Calculated properties

CsInSb4 (Pnma), temperature: 300 / derived from AMSET without the carriers' screening of phonons (r2SCAN's bands fitted to HSE06's, with spin-orbit coupling), and from the phonons' Boltzmann equation (r2SCAN+rVV10) / dimensionless figure of merit at 600 K, optimised over electron concentration, with the phonon thermal conductivity scaled from 300 K 0.86